Simulation summary

formula & symmetry & functional & min. optical phonon freq. at Γ (imag. as negative) [cm-1] \\
\hline
PdCuAsS & P4/nmm, #129 & hybrid DFT (HSE06) & 22.85 \\